First-principles data

- primitive-mixed CuAu Cu2ZnSnS4, holes in the valence band: HSE06+SOC thermoelectric power at 900 K and a carrier density of 1e+18 cm⁻³ 626 μV/K, thermoelectric power at 900 K and a carrier density of 1e+19 cm⁻³ 533 μV/K, thermoelectric power at 900 K and a carrier density of 1e+20 cm⁻³ 338 μV/K, thermoelectric power at 900 K and a carrier density of 1e+21 cm⁻³ 160 μV/K
- gamma-Zn3(PO4)2 in No. 14, electrons in the conduction band: HSE06+SOC thermoelectric power at 900 K and a carrier density of 1e+18 cm⁻³ -533 μV/K, thermoelectric power at 900 K and a carrier density of 1e+19 cm⁻³ -336 μV/K, thermoelectric power at 900 K and a carrier density of 1e+20 cm⁻³ -154 μV/K
- Li8CeO6 in R-3, holes: r²SCAN+SOC thermoelectric power at 900 K and a carrier density of 1e+18 cm⁻³ 843 μV/K, thermoelectric power at 900 K and a carrier density of 1e+19 cm⁻³ 645 μV/K, thermoelectric power at 900 K and a carrier density of 1e+20 cm⁻³ 446 μV/K, thermoelectric power at 900 K and a carrier density of 1e+21 cm⁻³ 248 μV/K
- ordered Mg0.5Cd0.25Zn0.25S in No. 121, holes in the valence band: r²SCAN+SOC thermoelectric power at 900 K and a carrier density of 1e+18 cm⁻³ 789 μV/K, thermoelectric power at 900 K and a carrier density of 1e+19 cm⁻³ 591 μV/K, thermoelectric power at 900 K and a carrier density of 1e+20 cm⁻³ 393 μV/K, thermoelectric power at 900 K and a carrier density of 1e+21 cm⁻³ 201 μV/K